Li2BC (R-3m) by r²SCAN+rVV10 -> density ρ 1.53 g/cm^3, E_hull (compound itself excluded from the hull) 17 meV/atom, cohesive energy of the solid 4.63 eV atom⁻¹, DOS at EF 0.13 per eV per atom
shandite-type Pd3Tl2S2 by r²SCAN+rVV10 -> density ρ 9.54 g/cm^3, E_hull (compound itself excluded from the hull) -29 meV/atom, cohesive energy of the solid 3.88 eV atom⁻¹, DOS at EF 0.46 per eV per atom
WTiC2 (Pmm2) by DFT-PBEsol -> density ρ 10.20 g/cm^3, mean nearest-neighbor separation 2.164 Å, lattice parameter along the a axis 2.780 Å, b-axis lattice constant 2.928 Å, c-axis length 5.115 Å, average Ti-site bond length (6 nearest neighbors) 2.221 Å
Na2LaIO6 (P2_1) by DFT-PBE -> density ρ 4.86 g/cm^3, E_hull (compound itself excluded from the hull) -71 meV/atom, cohesive energy of the solid 4.30 eV atom⁻¹
potassium lithium phosphide K2LiP (Cmcm) by r²SCAN+rVV10 -> density ρ 1.72 g/cm^3, E_hull (compound itself excluded from the hull) -3 meV/atom, cohesive energy of the solid 2.27 eV atom⁻¹
Ba2Zn2As2O (C2/m) by DFT-r2SCAN -> density ρ 5.95 g/cm^3, E_hull (compound itself excluded from the hull) -17 meV/atom, cohesive energy of the solid 3.63 eV atom⁻¹
antiperovskite CdCNi3 by DFT-PBEsol -> density ρ 9.048 g/cm^3, mean nearest-neighbor separation 2.061 Å, lattice parameter along the a axis 3.806 Å, average Cd-site bond length (12 nearest neighbors) 2.692 Å [measured: a = 3.844 Å (cubic anti-perovskite)]
titanium niobium carbide Ti3NbC4 (Pm-3m) by DFT-PBEsol -> density ρ 5.785 g/cm^3, mean nearest-neighbor separation 2.169 Å, lattice parameter along the a axis 4.339 Å, avg. distance from Ti to its 6 NNs 2.169 Å, avg. distance from Nb to its 6 NNs 2.169 Å